Pd9Pt2Zn (space group P4/mmm) / r²SCAN with spin–orbit coupling / spin magnetisation: 0.20 T
orthorhombic Cu2GaF6 (space group Pnnm) / r²SCAN with spin–orbit coupling / spin magnetisation: 0.10 T
C5H11GdO8 (space group P21/m) / r²SCAN with spin–orbit coupling / spin magnetisation: 0.35 T
orthorhombic Fe14ZnGe (space group Cmmm) / r²SCAN with spin–orbit coupling / spin magnetisation: 2.23 T
Co2Te3 (space group R-3c) / r²SCAN with spin–orbit coupling / spin magnetisation: 0.22 T
orthorhombic LuFe4Ge2 (space group Pnnm) / r²SCAN with spin–orbit coupling / spin magnetisation: 1.09 T
rhombohedral Ni (space group R-3m) / r²SCAN with spin–orbit coupling / spin magnetisation: 0.78 T; vs measured: Ni (cubic, Fm-3m): saturation magnetisation = 0.61 T (298 K)
tetragonal IrPdPt6 (space group P4/mmm) / r²SCAN with spin–orbit coupling / spin magnetisation: 0.24 T
monoclinic V4Fe (space group C2/m) / r²SCAN with spin–orbit coupling / spin magnetisation: 0.08 T
rhombohedral Y3CoNi8 (space group R-3m) / r²SCAN with spin–orbit coupling / spin magnetisation: 0.19 T
Ti2CrIr2PdAl2 (space group P-4m2) / r²SCAN with spin–orbit coupling / spin magnetisation: 0.12 T
MoCoNi14 (space group Amm2) / r²SCAN with spin–orbit coupling / spin magnetisation: 0.65 T
cubic CrMnCoSi (space group F-43m) / r²SCAN with spin–orbit coupling / spin magnetisation: 0.52 T
triclinic Co2Ni5Ir2 (space group P-1) / r²SCAN with spin–orbit coupling / spin magnetisation: 0.97 T
orthorhombic NbV5Mn6 (space group Cmmm) / r²SCAN with spin–orbit coupling / spin magnetisation: 0.15 T
orthorhombic GeVF4 (space group Pmn21) / r²SCAN with spin–orbit coupling / spin magnetisation: 0.42 T
hexagonal Ti3Fe2Ga3 (space group P-62m) / r²SCAN with spin–orbit coupling / spin magnetisation: 0.18 T
rhombohedral Y3Mn2Co7 (space group R-3m) / r²SCAN with spin–orbit coupling / spin magnetisation: 0.98 T
cubic Mn4GaSe8 (space group F-43m) / r²SCAN with spin–orbit coupling / spin magnetisation: 0.61 T
orthorhombic Mn2Ni5Sn (space group Pbam) / r²SCAN with spin–orbit coupling / spin magnetisation: 1.20 T
monoclinic RbVP2O7 (space group P21/c) / r²SCAN with spin–orbit coupling / spin magnetisation: 0.15 T
orthorhombic MnNi3 (space group Pmmn) / r²SCAN with spin–orbit coupling / spin magnetisation: 1.46 T; vs measured: MnNi3 (Cu3Au(L1_2) type, ordered, Pm-3m): saturation magnetisation = 1.09 T (extrapolated to 0 K, highest reported value)
orthorhombic Na5CrCl8 (space group Cmmm) / r²SCAN with spin–orbit coupling / spin magnetisation: 0.11 T
Ca2MnF6 (space group P42/mnm) / r²SCAN with spin–orbit coupling / spin magnetisation: 0.43 T
trigonal NiRhZn (space group P-3m1) / r²SCAN with spin–orbit coupling / spin magnetisation: 0.33 T
monoclinic FeNi4Pt3 (space group C2/m) / r²SCAN with spin–orbit coupling / spin magnetisation: 0.81 T
FeRuRhGa (space group F-43m) / r²SCAN with spin–orbit coupling / spin magnetisation: 0.91 T
CoNiPt2 (space group Cmmm) / r²SCAN with spin–orbit coupling / spin magnetisation: 0.83 T
orthorhombic Mn2Co3Ge (space group Cmmm) / r²SCAN with spin–orbit coupling / spin magnetisation: 1.57 T
orthorhombic V5CrRu6 (space group Cmmm) / r²SCAN with spin–orbit coupling / spin magnetisation: 0.43 T
orthorhombic Ni4Pt (space group Imma) / r²SCAN with spin–orbit coupling / spin magnetisation: 0.70 T
tetragonal CrZn8 (space group I4/mmm) / r²SCAN with spin–orbit coupling / spin magnetisation: 0.33 T